r²SCAN+rVV10 gives CsYTeSe (space group R3m, No. 160) a volume of the conventional unit cell (hexagonal axes) of 424.2 Å³ and a number of formula units Z of 3.

DFT (r2SCAN) predicts that CaYPd2In4 (space group Amm2) has a volume of the conventional unit cell of 357.8 Å³ and a number of formula units Z of 2.

DFT (r2SCAN) predicts that Sc3ZrN3 (space group I-43m, No. 217) has a volume of the conventional unit cell (Z = 8) of 747.6 Å³ and a volume per atom of 13.35 Å³.

DFT (r2SCAN) gives Li2Pt5Al (space group Immm, No. 71) a volume of the conventional unit cell of 225.8 Å³ and a number of atoms in the cell of 16.

PET-OMAD-S (machine-learned potential) predicts that LiC (space group Immm) has a volume of the conventional unit cell of 91.11 Å³ and a number of atoms in the cell of 8.

DFT (r2SCAN) predicts that Li2RbPS4 (space group I-42m, No. 121) has a volume of the conventional unit cell (Z = 2) of 360.8 Å³ and a volume per atom of 22.55 Å³.

BEEF-vdW gives Ta2Mo (space group P-3m1, No. 164) a volume of the conventional unit cell of 104.4 Å³ and a number of atoms in the cell of 6.

r²SCAN+D4 gives RhTe3 (space group Pnnm, No. 58) a volume of the conventional unit cell of 422.6 Å³ and a number of formula units Z of 4.

MACE-MPA-0 (machine-learned potential) predicts that Cd5Mg3Se4Te4 (space group R3m, No. 160) has a volume of the conventional unit cell (hexagonal axes, 48 atoms) of 1555 Å³.

DFT (r2SCAN) predicts that zinc telluride (ZnTe) (space group F-43m, No. 216) has a volume of the conventional unit cell (Z = 4) of 228.6 Å³.

CHGNet 0.3.0 (machine-learned potential) gives β-NaFeO2-type magnesium silicon nitride a volume of the conventional unit cell (16 atoms) of 174.1 Å³.

DFT (r2SCAN) gives NiSbTe (space group P213, No. 198) a volume of the conventional unit cell (Z = 4) of 255.1 Å³ and a volume per atom of 21.26 Å³.